DFT results

beryllium thorium nitride BeThN2 [R-3m, no. 166]
functional: PBEsol, harmonic
ratio of the lowest phonon gap's upper edge to its lower (1 if there is no gap) by PBEsol: 1.25
zero-point energy by PBEsol: 75.7 meV per atom
vibrational entropy at 298 K by PBEsol: 80.0 J/(mol K)
harmonic heat capacity at 298 K by PBEsol: 73.2 J/(mol K)

Ba3SrAl8 [P4/mmm]
functional: PBEsol, harmonic
ratio of the lowest phonon gap's upper edge to its lower (1 if there is no gap) by PBEsol: 1.05
zero-point energy by PBEsol: 31.3 meV per atom
vibrational entropy at 298 K by PBEsol: 421 J/(mol K)

Zr3Nb2Ge3B [P63/mcm]
functional: PBEsol, harmonic
ratio of the lowest phonon gap's upper edge to its lower (1 if there is no gap) by PBEsol: 1.65
zero-point energy by PBEsol: 42.2 meV per atom
vibrational entropy at 298 K by PBEsol: 241.2 J/(mol K)

Ba2MgMoO6 [Fm-3m]
functional: PBEsol, harmonic
ratio of the lowest phonon gap's upper edge to its lower (1 if there is no gap) by PBEsol: 1.09
zero-point energy by PBEsol: 58.9 meV per atom
vibrational entropy at 298 K by PBEsol: 222 J/(mol K)
harmonic heat capacity at 298 K by PBEsol: 200 J/(mol K)
frequency of the octahedra's tilt (negative if imaginary) by PBEsol: 122 cm⁻¹

ruthenium aluminum antimonide Ru2AlSb [Fm-3m, no. 225], element: Sb
functional: PBEsol, harmonic
ratio of the lowest phonon gap's upper edge to its lower (1 if there is no gap) by PBEsol: 1.13
zero-point energy by PBEsol: 36.5 meV per atom
vibrational entropy at 298 K by PBEsol: 114.8 J/(mol K)
harmonic heat capacity at 298 K by PBEsol: 92.0 J/(mol K)
mean frequency of Sb's vibrations by PBEsol: 169 cm⁻¹
root-mean-square displacement of Sb along one axis at 298 K by PBEsol: 0.056 Å

cesium lithium aluminum chloride Cs2Li2Al3Cl13 [P1, no. 1]
functional: PBEsol, harmonic
ratio of the lowest phonon gap's upper edge to its lower (1 if there is no gap) by PBEsol: 1.05
zero-point energy by PBEsol: 33.4 meV per atom
vibrational entropy at 298 K by PBEsol: 786 J/(mol K)
harmonic heat capacity at 298 K by PBEsol: 454 J/(mol K)

LaCN2I [P21/m, no. 11]
functional: PBEsol, harmonic
ratio of the lowest phonon gap's upper edge to its lower (1 if there is no gap) by PBEsol: 1.54
zero-point energy by PBEsol: 79.1 meV per atom
vibrational entropy at 298 K by PBEsol: 137.5 J/(mol K)
harmonic heat capacity at 298 K by PBEsol: 94.5 J/(mol K)

AlB2-type LuB2
functional: PBEsol, harmonic
ratio of the lowest phonon gap's upper edge to its lower (1 if there is no gap) by PBEsol: 1.94
zero-point energy by PBEsol: 78.2 meV per atom
vibrational entropy at 298 K by PBEsol: 49.8 J/(mol K)

cesium indium tin sulfide CsInSn2S6 [P-31m, no. 162]
functional: PBEsol, harmonic
ratio of the lowest phonon gap's upper edge to its lower (1 if there is no gap) by PBEsol: 1
zero-point energy by PBEsol: 33.8 meV per atom
vibrational entropy at 298 K by PBEsol: 344 J/(mol K)

ordered TlHg0.5Zn0.5F3 [R-3, no. 148]
functional: PBEsol, harmonic
ratio of the lowest phonon gap's upper edge to its lower (1 if there is no gap) by PBEsol: 1
zero-point energy by PBEsol: 28.2 meV per atom
vibrational entropy at 298 K by PBEsol: 208.5 J/(mol K)
harmonic heat capacity at 298 K by PBEsol: 117.0 J/(mol K)

barium gallium silicide BaGaSi [P-6m2, no. 187], at: A
functional: PBEsol, harmonic
ratio of the lowest phonon gap's upper edge to its lower (1 if there is no gap) by PBEsol: 1.48
zero-point energy by PBEsol: 28.1 meV per atom
vibrational entropy at 298 K by PBEsol: 117.6 J/(mol K)
lowest phonon at A (negative if imaginary) by PBEsol: 23 cm⁻¹

intermetallic LiNdPb6 [Fm-3m, no. 225], element: Li
functional: PBEsol, harmonic
ratio of the lowest phonon gap's upper edge to its lower (1 if there is no gap) by PBEsol: 1.06
zero-point energy by PBEsol: 13.2 meV per atom
vibrational entropy at 298 K by PBEsol: 436.8 J/(mol K)
mean frequency of Li's vibrations by PBEsol: 132 cm⁻¹
mean force constant of Li by PBEsol: 7 N/m
root-mean-square displacement of Li along one axis at 0 K by PBEsol: 0.1404 Å

scandium niobium tin boride ScNbSnB2 [P3m1, no. 156]
functional: PBEsol, harmonic
ratio of the lowest phonon gap's upper edge to its lower (1 if there is no gap) by PBEsol: 1.51
zero-point energy by PBEsol: 66.4 meV per atom
vibrational entropy at 298 K by PBEsol: 100.5 J/(mol K)

ZnMgNF [P4/mmm, no. 123], element: Zn
functional: PBEsol, harmonic
ratio of the lowest phonon gap's upper edge to its lower (1 if there is no gap) by PBEsol: 1.05
zero-point energy by PBEsol: 52.6 meV per atom
vibrational entropy at 298 K by PBEsol: 98.4 J/(mol K)
harmonic heat capacity at 298 K by PBEsol: 83.2 J/(mol K)
mean frequency of Zn's vibrations by PBEsol: 180 cm⁻¹
root-mean-square displacement of Zn along one axis at 298 K by PBEsol: 0.082 Å

CuAc2RbTeSe3 [Cmcm, no. 63], element: Cu
functional: PBEsol, harmonic
ratio of the lowest phonon gap's upper edge to its lower (1 if there is no gap) by PBEsol: 1
zero-point energy by PBEsol: 18.2 meV per atom
vibrational entropy at 298 K by PBEsol: 376.8 J/(mol K)
mean frequency of Cu's vibrations by PBEsol: 90 cm⁻¹
mean force constant of Cu by PBEsol: 37 N/m
root-mean-square displacement of Cu along one axis at 0 K by PBEsol: 0.060 Å

intermetallic ZrTiAl [P63/mmc, no. 194]
functional: PBEsol, harmonic
ratio of the lowest phonon gap's upper edge to its lower (1 if there is no gap) by PBEsol: 1.04
zero-point energy by PBEsol: 37.9 meV per atom
vibrational entropy at 298 K by PBEsol: 86.1 J/(mol K)
harmonic heat capacity at 298 K by PBEsol: 68.4 J/(mol K)